Simulation summary

crystal & symmetry & method & perceptual lightness L* & CIE a* & CIELAB b* & C* value in CIELAB color space \\
\hline
intermetallic Pd$_3$Pt$_2$Bi$_2$ & C2/m & r²SCAN & 81 & 1 & 4 & 4 \\